{"compound": "orthorhombic CrCl2", "space_group": "Pnnm", "method": "r2SCAN-L", "m_spin(Cr) [Bohr magnetons]": 3.35, "experimental value": "ordered moment 3.68 μB (for Cr, 4.2 K)"}